DFT results

Task: estimate the r2SCAN+rVV10 with HSE06 band edges result for monolayer PtS2 on Sn(100) (remark: this method failed a lab check: a barrier's change between two contacts, against spectra).
Answer: electron barrier 0.725 eV and hole barrier 1.926 eV

Q: What does r2SCAN+rVV10 with HSE06 band edges give for Ta(110) on In2O3(01−12) (corundum structure) (remark: the interface didn't stay intact)?
A: The electron barrier is -1.04 eV.

Q: What does r2SCAN with HSE06 band edges give for Zr5Si3 on GaAs(110) (remark: this method failed a lab check: a barrier's change between two contacts on one III–V crystal; this method failed a lab check: a barrier's change between two nitrides or other such compounds on Si or Ge)?
A: The electron barrier is 0.423 eV and the hole barrier is 0.802 eV.

Q: What does r2SCAN+rVV10 with HSE06 band edges give for an AuZn(100) contact to ZnSnO$_3$(11$\bar{2}$0) (remark: this method failed a lab check: a barrier's change between two metals on one substrate)?
A: The electron barrier is -0.24 eV and the hole barrier is 3.39 eV.

Q: What does r2SCAN with HSE06 band edges give for RhGa deposited on AlN(000$\bar{1}$) (remark: this method failed its lab check)?
A: The electron barrier is 2.77 eV and the hole barrier is 2.84 eV.

Task: estimate the r2SCAN+rVV10 with HSE06 band edges result for an YNi$_2$(110) contact to CaCrO$_4$(101) (remark: this method failed a lab check: a barrier's change between two metals on one substrate).
Answer: electron barrier 0.09 eV and hole barrier 3.47 eV

Q: What does r2SCAN with HSE06 band edges give for Y$_2$Au deposited on Ga$_2$AsSb(110) (remark: this method failed its lab check)?
A: The electron barrier is 0.10 eV and the hole barrier is 0.31 eV.

Q: What does r2SCAN with HSE06 band edges give for TaMoN deposited on InAlP$_2$(001) (remark: this method failed its lab check)?
A: The electron barrier is 1.11 eV and the hole barrier is 1.12 eV.

Q: What does r2SCAN with hybrid band edges give for Tm$_{0.7}$Sc$_{0.3}$O$_{0.91}$N$_{0.39}$/GaN (remark: a learned potential made the glass; this method failed a lab check: barrier for electrons; 4f levels left out)?
A: The electron barrier is 1.218 eV.

Task: estimate the r2SCAN with HSE06 band edges result for Au$_3$In deposited on ZnO(0001) (remark: this method failed its lab check).
Answer: electron barrier -0.14 eV and hole barrier 2.63 eV

Q: What does r2SCAN with hybrid band edges give for Al$_{0.5}$Ta$_{0.5}$O$_{1.71}$N$_{0.19}$/4H-SiC (remark: a learned potential made the glass; this method failed a lab check: barrier for electrons)?
A: The electron barrier is 0.246 eV.

Q: What does r2SCAN+rVV10 with HSE06 band edges give for the NiSi$_2$(110)/ML WSSe (S side down) contact (remark: this method failed a lab check: a barrier's change between two contacts, against spectra)?
A: The electron barrier is 0.885 eV and the hole barrier is 1.04 eV.

Q: What does r2SCAN+rVV10 with HSE06 band edges give for a Pt(111) contact to Si(111), coincidence cell 2 (remark: this method failed a lab check: a barrier's change between two metals on one substrate)?
A: The electron barrier is 0.731 eV and the hole barrier is 0.384 eV.
When Pt on Si is measured, the Schottky barrier for electrons is 0.9 eV (300 K) and the Schottky barrier for holes is 0.25 eV (300 K, p-type).

Q: What does r2SCAN+rVV10 with HSE06 band edges give for a Co$_2$Si(101) contact to Sr$_2$Si(001) (remark: this method failed a lab check: a barrier's change between two metals on one substrate)?
A: The electron barrier is 0.466 eV and the hole barrier is 0.326 eV.

Task: estimate the r2SCAN with HSE06 band edges result for GdSi deposited on Si(001), with As segregation (remark: this method failed its lab check; 4f levels left out).
Answer: electron barrier 0.30 eV and hole barrier 0.81 eV

Task: estimate the r2SCAN+rVV10 with HSE06 band edges result for a Rh(110) contact to hexagonal BN(0001) (remark: this method failed a lab check: a barrier's change between two metals on one substrate).
Answer: electron barrier 2.51 eV and hole barrier 3.01 eV